Crystal  Symmetry  Theory  Unit cell volume [Å³]  Number of formula units Z  Volume per atom [Å³]
SrTa2N4  Pnma  r2SCAN+rVV10  347.8  4  12.42